DFT results

When monoclinic SrMg3Si2 in #12 is calculated with DFT (r2SCAN), the plasma frequency is 2.49 eV, the rms Fermi velocity is 4.40 ×10⁵ m/s, the resistivity times mean free path is 37.5 ×10⁻¹⁶ Ω m², the lowest plasma frequency is 1.22 eV, the highest plasma frequency is 2.96 eV and the resistivity times mean free path along best axis is 27.8 ×10⁻¹⁶ Ω m².
We ran DFT (r2SCAN) on tetragonal ZrRhIrIn in #119 and found that its plasma frequency is 4.78 eV, its rms Fermi velocity is 7.74 ×10⁵ m/s, its resistivity times mean free path is 16.9 ×10⁻¹⁶ Ω m², its lowest plasma frequency is 1.77 eV, its highest plasma frequency is 7.89 eV and its resistivity times mean free path along best axis is 6.29 ×10⁻¹⁶ Ω m².
We ran DFT (r2SCAN) on monoclinic PdAu2Sb4 in #12 and found that its plasma frequency is 5.22 eV, its rms Fermi velocity is 7.20 ×10⁵ m/s, its resistivity times mean free path is 14.1 ×10⁻¹⁶ Ω m², its lowest plasma frequency is 4.19 eV, its highest plasma frequency is 5.77 eV and its resistivity times mean free path along best axis is 12.1 ×10⁻¹⁶ Ω m².
When tetragonal CaSi3 in #139 is calculated with DFT (r2SCAN), the plasma frequency is 4.56 eV, the rms Fermi velocity is 7.32 ×10⁵ m/s, the resistivity times mean free path is 18.3 ×10⁻¹⁶ Ω m², the lowest plasma frequency is 2.91 eV, the highest plasma frequency is 5.19 eV and the resistivity times mean free path along best axis is 14.3 ×10⁻¹⁶ Ω m².
We ran DFT (r2SCAN) on tetragonal Pt7Ge2Sb in #139 and found that its plasma frequency is 3.81 eV, its rms Fermi velocity is 5.64 ×10⁵ m/s, its resistivity times mean free path is 20.5 ×10⁻¹⁶ Ω m², its lowest plasma frequency is 2.86 eV, its highest plasma frequency is 4.21 eV and its resistivity times mean free path along best axis is 17.5 ×10⁻¹⁶ Ω m².
We ran DFT (r2SCAN) on hexagonal ordered Ti2In0.5Ga0.5C in #187 and found that its plasma frequency is 3.69 eV, its rms Fermi velocity is 5.00 ×10⁵ m/s, its resistivity times mean free path is 18.4 ×10⁻¹⁶ Ω m², its lowest plasma frequency is 1.67 eV, its highest plasma frequency is 4.37 eV and its resistivity times mean free path along best axis is 13.4 ×10⁻¹⁶ Ω m².
When orthorhombic Sc5Ag4Si6 in #71 is calculated with DFT (r2SCAN), the plasma frequency is 2.46 eV, the rms Fermi velocity is 3.12 ×10⁵ m/s, the resistivity times mean free path is 27.4 ×10⁻¹⁶ Ω m², the lowest plasma frequency is 1.94 eV, the highest plasma frequency is 2.77 eV and the resistivity times mean free path along best axis is 22.3 ×10⁻¹⁶ Ω m².
We ran DFT (r2SCAN) on LiRhIn2 in Fm-3m and found that its plasma frequency is 7.19 eV, its rms Fermi velocity is 9.78 ×10⁵ m/s and its resistivity times mean free path is 9.43 ×10⁻¹⁶ Ω m².
We ran DFT (r2SCAN) on rhombohedral HfTi2Zn9 in #166 and found that its plasma frequency is 2.76 eV, its rms Fermi velocity is 3.50 ×10⁵ m/s, its resistivity times mean free path is 24.9 ×10⁻¹⁶ Ω m², its lowest plasma frequency is 2.74 eV, its highest plasma frequency is 2.82 eV and its resistivity times mean free path along best axis is 24.4 ×10⁻¹⁶ Ω m².
When YSc2Ni in Pnma is calculated with DFT (r2SCAN), the plasma frequency is 1.38 eV, the rms Fermi velocity is 1.65 ×10⁵ m/s, the resistivity times mean free path is 46.6 ×10⁻¹⁶ Ω m², the lowest plasma frequency is 1.24 eV, the highest plasma frequency is 1.50 eV and the resistivity times mean free path along best axis is 39.2 ×10⁻¹⁶ Ω m².
We ran DFT (r2SCAN) on monoclinic TaNbNiP in #11 and found that its plasma frequency is 3.49 eV, its rms Fermi velocity is 3.75 ×10⁵ m/s, its resistivity times mean free path is 15.8 ×10⁻¹⁶ Ω m², its lowest plasma frequency is 2.84 eV, its highest plasma frequency is 4.02 eV and its resistivity times mean free path along best axis is 11.9 ×10⁻¹⁶ Ω m².
When orthorhombic Ba4Pt3Au in #25 is calculated with DFT (r2SCAN), the plasma frequency is 3.00 eV, the rms Fermi velocity is 5.91 ×10⁵ m/s, the resistivity times mean free path is 34.0 ×10⁻¹⁶ Ω m², the lowest plasma frequency is 2.39 eV, the highest plasma frequency is 3.45 eV and the resistivity times mean free path along best axis is 27.6 ×10⁻¹⁶ Ω m².
We ran DFT (r2SCAN) on tetragonal erbium rhodium boride in #142 and found that its plasma frequency is 2.36 eV, its rms Fermi velocity is 2.20 ×10⁵ m/s, its resistivity times mean free path is 21.4 ×10⁻¹⁶ Ω m², its lowest plasma frequency is 2.24 eV, its highest plasma frequency is 2.42 eV and its resistivity times mean free path along best axis is 21.1 ×10⁻¹⁶ Ω m².
When orthorhombic Tl3NpI8 in #21 is calculated with r2SCAN+U, the plasma frequency is 1.28 eV, the rms Fermi velocity is 2.90 ×10⁵ m/s, the resistivity times mean free path is 96.6 ×10⁻¹⁶ Ω m², the lowest plasma frequency is 0.43 eV, the highest plasma frequency is 1.83 eV and the resistivity times mean free path along best axis is 53.8 ×10⁻¹⁶ Ω m².
We ran DFT (r2SCAN) on K2Ni2PuS4 in C2/m and found that its plasma frequency is 1.07 eV, its rms Fermi velocity is 1.47 ×10⁵ m/s, its resistivity times mean free path is 76.3 ×10⁻¹⁶ Ω m², its lowest plasma frequency is 0.04 eV, its highest plasma frequency is 1.38 eV and its resistivity times mean free path along best axis is 46.1 ×10⁻¹⁶ Ω m².
When rhombohedral CaZrSb2 in #166 is calculated with r2SCAN+rVV10, the plasma frequency is 2.62 eV, the rms Fermi velocity is 6.12 ×10⁵ m/s, the resistivity times mean free path is 45.1 ×10⁻¹⁶ Ω m², the lowest plasma frequency is 2.14 eV, the highest plasma frequency is 2.83 eV and the resistivity times mean free path along best axis is 38.9 ×10⁻¹⁶ Ω m².
We ran DFT (r2SCAN) on tetragonal ScHfRuGa in #99 and found that its plasma frequency is 3.10 eV, its rms Fermi velocity is 4.75 ×10⁵ m/s, its resistivity times mean free path is 26.8 ×10⁻¹⁶ Ω m², its lowest plasma frequency is 2.41 eV, its highest plasma frequency is 4.14 eV and its resistivity times mean free path along best axis is 15.6 ×10⁻¹⁶ Ω m².
We ran DFT (r2SCAN) on orthorhombic SrAg2Zn in #63 and found that its plasma frequency is 4.47 eV, its rms Fermi velocity is 7.05 ×10⁵ m/s, its resistivity times mean free path is 18.5 ×10⁻¹⁶ Ω m², its lowest plasma frequency is 4.26 eV, its highest plasma frequency is 4.63 eV and its resistivity times mean free path along best axis is 16.6 ×10⁻¹⁶ Ω m².
When SmNi2Ge2 in I4/mmm is calculated with DFT (r2SCAN), the plasma frequency is 4.81 eV, the rms Fermi velocity is 4.88 ×10⁵ m/s, the resistivity times mean free path is 11.5 ×10⁻¹⁶ Ω m², the lowest plasma frequency is 4.36 eV, the highest plasma frequency is 5.60 eV and the resistivity times mean free path along best axis is 9.60 ×10⁻¹⁶ Ω m².
When monoclinic Zr2TiNiPd3As4 in #6 is calculated with DFT (r2SCAN), the plasma frequency is 0.83 eV, the rms Fermi velocity is 1.86 ×10⁵ m/s, the resistivity times mean free path is 143 ×10⁻¹⁶ Ω m², the lowest plasma frequency is 0.52 eV, the highest plasma frequency is 1.05 eV and the resistivity times mean free path along best axis is 85.5 ×10⁻¹⁶ Ω m².
We ran DFT (r2SCAN) on Zr12In3Al in P4/mmm and found that its plasma frequency is 3.31 eV, its rms Fermi velocity is 3.67 ×10⁵ m/s, its resistivity times mean free path is 17.1 ×10⁻¹⁶ Ω m², its lowest plasma frequency is 3.17 eV, its highest plasma frequency is 3.37 eV and its resistivity times mean free path along best axis is 16.3 ×10⁻¹⁶ Ω m².
We ran DFT (r2SCAN) on V2MnRu5 in I4/mmm and found that its plasma frequency is 5.56 eV, its rms Fermi velocity is 3.64 ×10⁵ m/s, its resistivity times mean free path is 6.58 ×10⁻¹⁶ Ω m² and its spin polarisation of current is -3 %.
We ran DFT (r2SCAN) on NbVP in Pnma and found that its plasma frequency is 4.12 eV, its rms Fermi velocity is 3.92 ×10⁵ m/s, its resistivity times mean free path is 12.0 ×10⁻¹⁶ Ω m², its lowest plasma frequency is 3.72 eV, its highest plasma frequency is 4.62 eV and its resistivity times mean free path along best axis is 9.57 ×10⁻¹⁶ Ω m².
When orthorhombic Zr6FeCo5 in #65 is calculated with DFT (r2SCAN), the plasma frequency is 4.24 eV, the rms Fermi velocity is 4.63 ×10⁵ m/s, the resistivity times mean free path is 13.7 ×10⁻¹⁶ Ω m², the lowest plasma frequency is 4.19 eV, the highest plasma frequency is 4.33 eV and the resistivity times mean free path along best axis is 13.2 ×10⁻¹⁶ Ω m².
When trigonal NiAu2GaO4 in #164 is calculated with r2SCAN+U, the plasma frequency is 2.54 eV, the rms Fermi velocity is 2.94 ×10⁵ m/s, the resistivity times mean free path is 27.0 ×10⁻¹⁶ Ω m², the lowest plasma frequency is 0.79 eV, the highest plasma frequency is 3.06 eV and the resistivity times mean free path along best axis is 19.5 ×10⁻¹⁶ Ω m².
We ran DFT (r2SCAN) on orthorhombic FePt3 in #65 and found that its plasma frequency is 6.34 eV, its rms Fermi velocity is 5.75 ×10⁵ m/s, its resistivity times mean free path is 8.09 ×10⁻¹⁶ Ω m², its lowest plasma frequency is 5.74 eV, its highest plasma frequency is 7.36 eV and its resistivity times mean free path along best axis is 5.68 ×10⁻¹⁶ Ω m².
When monoclinic La2Pt5Ge in #8 is calculated with DFT (r2SCAN), the plasma frequency is 3.79 eV, the rms Fermi velocity is 5.43 ×10⁵ m/s, the resistivity times mean free path is 20.1 ×10⁻¹⁶ Ω m², the lowest plasma frequency is 2.61 eV, the highest plasma frequency is 4.71 eV and the resistivity times mean free path along best axis is 14.4 ×10⁻¹⁶ Ω m².
We ran DFT (r2SCAN) on W2MnFe3 in R-3m and found that its plasma frequency is 2.17 eV, its rms Fermi velocity is 1.79 ×10⁵ m/s, its resistivity times mean free path is 20.9 ×10⁻¹⁶ Ω m², its lowest plasma frequency is 1.41 eV, its highest plasma frequency is 2.47 eV and its resistivity times mean free path along best axis is 16.6 ×10⁻¹⁶ Ω m².
When monoclinic Ag5InTe6 in #12 is calculated with r2SCAN+rVV10, the plasma frequency is 3.58 eV, the rms Fermi velocity is 5.49 ×10⁵ m/s, the resistivity times mean free path is 22.6 ×10⁻¹⁶ Ω m², the lowest plasma frequency is 3.22 eV, the highest plasma frequency is 3.85 eV and the resistivity times mean free path along best axis is 20.1 ×10⁻¹⁶ Ω m².
When SrMgPt2Ga2 in P-3m1 is calculated with DFT (r2SCAN), the plasma frequency is 5.92 eV, the rms Fermi velocity is 8.68 ×10⁵ m/s, the resistivity times mean free path is 13.0 ×10⁻¹⁶ Ω m², the lowest plasma frequency is 2.86 eV, the highest plasma frequency is 6.96 eV and the resistivity times mean free path along best axis is 9.63 ×10⁻¹⁶ Ω m².
When Pd3TlH in Pm-3m is calculated with DFT (r2SCAN), the plasma frequency is 2.75 eV, the rms Fermi velocity is 7.16 ×10⁵ m/s and the resistivity times mean free path is 48.5 ×10⁻¹⁶ Ω m².
We ran DFT (r2SCAN) on orthorhombic MgRh4Ga3 in #47 and found that its plasma frequency is 4.46 eV, its rms Fermi velocity is 7.46 ×10⁵ m/s, its resistivity times mean free path is 22.4 ×10⁻¹⁶ Ω m², its lowest plasma frequency is 4.26 eV, its highest plasma frequency is 4.59 eV and its resistivity times mean free path along best axis is 20.9 ×10⁻¹⁶ Ω m².